DFT results

formula, symmetry, system, functional, remark, result
Li2CaSiO4, "I-42m, tetragonal", -, HSE06, -, calculated lowest direct bandgap 7.79 eV
Mg2Ag2In(001) surface, "C2/c, monoclinic", "Ag-terminated, with Mg beneath", r²SCAN, -, azimuthally averaged tensile surface stress 0.5 N/m
AuGaCr4S8, "F-43m, cubic", -, r²SCAN, -, number of 5d electrons per gold atom in filled states 9.5; occupied Au 5d band center relative to the valence band maximum -3.34 eV; number of 4s electrons per gallium atom in filled states 1.0; occupied Ga 4s band center relative to the valence band maximum -8.28 eV; number of 4p electrons per gallium atom in filled states 1.6; number of 3d electrons per chromium atom in filled states 4.7
C14H2F10N2, "P2_1/c, monoclinic", -, r2SCAN+rVV10, -, Vzz at the H nucleus 2.66 ×10²¹ V/m²; asymmetry parameter of the electric field gradient at H 0.06; magnitude of CQ(H) 0.184 MHz; highest zero-field quadrupole resonance frequency of the H nuclei 0.141 MHz; Vzz at the N nucleus -10.3 ×10²¹ V/m²; asymmetry parameter of the electric field gradient at N 0.08
AgGeBO4, "I-4, tetragonal", -, r2SCAN shifted to the HSE06 gap, -, ordinary refractive index at 589 nm 1.80; refractive index at 589 nm for light polarized along c 1.77
monoclinic HfO2, -, O-site C, HSE06, shallow levels aren't counted, most negative stable charge state -2 e
C12H4N4S3, Pna21, at 1.5 GPa, r2SCAN+rVV10, -, calculated band gap 1.27 eV
alpha-MnC2O4·2H2O(100) surface, -, "H-terminated, with O beneath, from the bulk band edges", r2SCAN+U+rVV10, -, E_vac − E_VBM 5.09 eV
PaTaO5, "C2/c, monoclinic", -, r²SCAN, -, NN Ta–O separation 1.97 Å; NN Pa–O separation 2.03 Å
MgPd5Au2, "Pbam, orthorhombic", -, r²SCAN, -, CIELAB lightness L* 82; a* value 1; CIELAB b* 5; CIELAB chroma 5
InAl3As2Sb2, "R3m, rhombohedral", at 1.5 GPa, PET-OMAD-S (machine-learned potential), -, softest optical mode frequency at q = 0 (negative if unstable) 36.84 cm-1
tetradymite-type Hf2PTe2, R-3m, -, r²SCAN, -, electron-phonon coupling strength 0.38; relative contribution of the three lowest phonon branches to λ 38 %; SC transition temperature (Tc) 0.16 K; anisotropic superconducting transition temperature 0.17 K; critical temperature Tc estimated with McMillan's equation 0.18 K; Allen–Dynes Tc 0.18 K
TbBS3, "Pna2_1, orthorhombic", -, r²SCAN, 4f levels left out, calculated band gap 2.71 eV
β-Sn2P2O7, P-1, -, r²SCAN, -, average net Bader charge per Sn atom 1.53 e; average net Bader charge per P atom 3.88 e; average net Bader charge per O atom -1.54 e
NbMo4Ir5, "P4/mmm, tetragonal", -, r²SCAN, -, elastic stiffness constant C11 631 GPa; elastic stiffness constant C12 98.0 GPa; elastic stiffness constant C13 218 GPa; elastic stiffness constant C33 547 GPa; elastic stiffness constant C44 206 GPa; elastic stiffness constant C66 94.9 GPa
Hf3SiO8, "I-42m, tetragonal", -, r²SCAN, -, ab-plane hole mass 2.8 m_e; hole effective mass along c 3.1 m_e